* Sr3CrSb2O9 (space group P-3m1, #164), 121Sb Mössbauer effect: DFT-r2SCAN δ(Sb) relative to InSb 4.02 mm/s, nuclear quadrupole coupling constant of antimony 0.64 mm/s, principal component of the electric field gradient at the antimony site -1.46 ×10²¹ V/m², Sb quadrupolar asymmetry parameter η_Q 0.00
* Sc6MnSb2 (space group P-62m, #189), 121Sb Mössbauer effect: DFT-r2SCAN δ(Sb) relative to InSb 1.83 mm/s, Sb quadrupolar asymmetry parameter η_Q 0.00